Calculated properties

crystal, space group, functional, result
Zr2Pt2Te3Se5, Pm, rev-vdW-DF2, volume of the conventional unit cell 300.4 Å³; number of formula units Z 1
SiSn, P-6m2, GFN1-xTB (tight binding), cell volume (4 atoms) 109.0 Å³
IrIn6, P4/mmm, HSE06, cell volume (7 atoms) 168.3 Å³; volume per atom 24.05 Å³
copper zirconium telluride Cu4ZrTe4, "I-42m, No. 121", BEEF-vdW, conventional cell volume 469.9 Å³; number of formula units Z 2